DFT results

* orthorhombic Ta3HfC4 in No. 65, spin-orbit: if heavy: Eliashberg theory (on r2SCAN's linear response, with PBEsol's spin-orbit correction) superconducting temperature by isotropic Eliashberg theory 7.7 K, superconducting temperature by anisotropic Eliashberg theory in r2SCAN, with any correction for spin-orbit coupling 8.0 K, electron-phonon coupling λ 0.78, logarithmic mean energy of the phonons that couple in r2SCAN, with any correction for spin-orbit coupling 21.5 meV, Sommerfeld coefficient γ in r2SCAN, with any correction for spin-orbit coupling 9.44 mJ/(mol K²), London penetration depth without defects in r2SCAN, with any correction for spin-orbit coupling 40 nm
* rhombohedral AcLa3K4Se8 in No. 166: r2SCAN+rVV10 volume 32.4 Å³ per atom
* ZnMn3N antiperovskite: r²SCAN absorption of a small sphere in water (400 to 700 nm) 16 μm²/μm³, absorption of a small sphere in water (700 to 1350 nm) 5.4 μm²/μm³
* hexagonal SnIrHo in No. 189: r²SCAN resistivity rise at 300 K 0.34 % per K, resistivity at 77 K 12 μΩ cm, resistivity of 8nm wire along best of three axes at 300 K 44 μΩ cm, current weighted mean free path at 300 K 4.6 nm, Drude lifetime at 300 K 7.2 fs, electronic thermal conductivity by Wiedemann Franz at 300 K 13 W/(m K)
* orthorhombic GaAuZr (110) in No. 62, slab thickness = 3.4 Å: HSEsol+SOC calculated band gap 0.00 eV
* monoclinic Yb2LiCl5 in No. 15: r2SCAN shifted to the HSE06 gap + SOC refractive index at long wavelengths 1.84, electronic permittivity 3.39, refractive index at 589 nm 1.89, birefringence at long wavelengths 0.022, birefringence at 589 nm 0.026, Abbe number 23
* rhombohedral InAg7F12 in No. 148: r²SCAN volume 15.1 Å³ per atom
* AcCr(PO4)2 in P-3: r2SCAN+U effective density of valence states at 300 K 5e+20 per cm³, distance to the next valence band of its spin 0.02 eV, distance to the valence top of the other spin 0.92 eV
* cubic VCsN2 in No. 227, -1% strain applied along the [110] axis: Hartree-Fock calculated band gap 7.67 eV
* hexagonal CuKTe in No. 194: r2SCAN+rVV10 rms displacement along one axis at 298 K (K) 0.136 Å, rms displacement along one axis at 298 K (Cu) 0.121 Å, rms displacement along one axis at 298 K (Te) 0.110 Å
* Ag2GeS3 in Cmc21: r²SCAN density 4.76 g/cm³, energy above competing phases 5 meV/atom, cohesive energy 3.38 eV/atom; vs lab value: density 4.82 g/cm³ (orthorhombic, experimental)
* tetragonal Pt2RhHf in No. 123: r²SCAN mean Bader basin volume (Hf) 11.4 Å³, mean Bader basin volume (Rh) 15.6 Å³, mean Bader basin volume (Pt) 17.8 Å³
* rhombohedral PtAg2F6 in No. 148: r2SCAN and r2SCAN+rVV10 electronic permittivity 3.19, ionic permittivity 2.89, refractive index 1.79, birefringence 0.142, reflectance below the gap 0.079, electronic polarisability 12.3 Å³ per formula unit
* KCd2AlTe4 in Pmn21: r²SCAN formation energy -0.69 eV per atom
* wilkmanite (trinickel tetraselenide): r²SCAN (remark: metallic, and in good metals electrons carry most of the heat) bulk over shear modulus 2.20, longitudinal sound speed 4.37 km/s, transverse sound speed 2.32 km/s, mean sound speed 2.59 km/s, Debye temperature 301 K, minimum lattice thermal conductivity 0.76 W/(m K)
* rhombohedral RbBS2 in No. 167: BSE on r2SCAN linear dichroism of the S K edge 0.34 Mb, depth of the S K edge's first peak under the conduction band by the Bethe-Salpeter equation 2.5 eV
* tetragonal Ni2PtCo (100) in No. 119, slab thickness = 9.0 Å: HSE06 (remark: doubtful: it includes the strain energy of another functional's geometry) surface energy 1.67 J/m²
* rhombohedral Hg6CdTe7 in No. 160, in the MgHg6Te7 lattice: r²SCAN lowest optical phonon at the zone centre (negative if imaginary) 13.05 cm⁻¹
* CdCoSnO4 in Imma: r2SCAN+U volume 12.8 Å³ per atom
* KPuV2O8 in C2/m: r2SCAN+U field gradient Vzz (K) -1.53 ×10²¹ V/m², field gradient's asymmetry (K) 0.58, quadrupole coupling size (K) 2.23 MHz, highest NQR line (K) 1.18 MHz, field gradient Vzz (V) -2.98 ×10²¹ V/m², field gradient's asymmetry (V) 0.80
* HfSiO4 (hafnium silicate), F interstitial migration, zircon-type, charge state +1: HSE06 (remark: this method missed its lab check) migration barrier (along [1 0 0]) 2.19 eV
* YbPdAl in Pnma: r²SCAN interband ε2 (0.5 eV) 76, interband ε2 (0.75 eV) 71, interband ε2 (1 eV) 41, interband ε2 (1.25 eV) 31, interband ε2 (1.5 eV) 20, interband ε2 (2 eV) 19
* orthorhombic GaCo3Zr3 in No. 63: r²SCAN plasma frequency 3.33 eV, rms Fermi velocity 3.19 ×10⁵ m/s, resistivity times mean free path 15.6 ×10⁻¹⁶ Ω m², lowest plasma frequency 2.39 eV, highest plasma frequency 4.63 eV, resistivity times mean free path along best axis 9.29 ×10⁻¹⁶ Ω m²
* tetragonal Bi2O2Se (bismuth oxyselenide) in No. 139, point defect V_{Se}, at the defect's most favorable μ limit: r2SCAN with HSE06 band edges (remark: further charges may be stable) formation energy with Fermi level at valence band top (charge +2) -1.37 eV, formation energy with Fermi level at valence band top (charge +1) -0.28 eV, formation energy with Fermi level at valence band top (charge 0) 0.82 eV